Simulation summary

Sr2ScPd7P3 (space group I-4m2) | r2SCAN meta-GGA | relative increase in electrical resistivity with temperature at 300 K 0.37 % per K | electrical resistivity at 77 K 6.3 micro-ohm cm | 8 nm wire resistivity at 300 K along the best of three axes 36 micro-ohm cm | current-weighted electron mean free path at 300 K 6.7 nm | Drude lifetime τD at T = 300 K 13 fs | Wiedemann–Franz electronic thermal conductivity at 300 K 19 W m⁻¹ K⁻¹
bismuth indium telluride Bi₂InTe₄ (space group R-3m) | PBEsol + spin-orbit coupling | relative increase in electrical resistivity with temperature at 300 K 0.34 % per K | electrical resistivity at 77 K 25 micro-ohm cm | 8 nm wire resistivity at 300 K along the best of three axes 110 micro-ohm cm | current-weighted electron mean free path at 300 K 1.9 nm | Drude lifetime τD at T = 300 K 3.4 fs | Wiedemann–Franz electronic thermal conductivity at 300 K 6.7 W m⁻¹ K⁻¹
L12 TiIr3 (space group Pm-3m) | PBEsol + spin-orbit coupling | relative increase in electrical resistivity with temperature at 300 K 0.37 % per K | electrical resistivity at 77 K 1.8 micro-ohm cm | 8 nm wire resistivity at 300 K along the best of three axes 24 micro-ohm cm | current-weighted electron mean free path at 300 K 7.5 nm | Drude lifetime τD at T = 300 K 12 fs | Wiedemann–Franz electronic thermal conductivity at 300 K 57 W m⁻¹ K⁻¹
scandium cobalt boride ScCoB₄ (space group Pbam) | DFT (PBEsol) | relative increase in electrical resistivity with temperature at 300 K 0.52 % per K | electrical resistivity at 77 K 1.4 micro-ohm cm | 8 nm wire resistivity at 300 K along the best of three axes 51 micro-ohm cm | current-weighted electron mean free path at 300 K 6.2 nm | Drude lifetime τD at T = 300 K 17 fs | Wiedemann–Franz electronic thermal conductivity at 300 K 21 W m⁻¹ K⁻¹
molybdenum phosphide (space group Pnma) | r2SCAN meta-GGA | relative increase in electrical resistivity with temperature at 300 K 0.39 % per K | electrical resistivity at 77 K 4.7 micro-ohm cm | 8 nm wire resistivity at 300 K along the best of three axes 44 micro-ohm cm | current-weighted electron mean free path at 300 K 4.0 nm | Drude lifetime τD at T = 300 K 9.6 fs | Wiedemann–Franz electronic thermal conductivity at 300 K 17 W m⁻¹ K⁻¹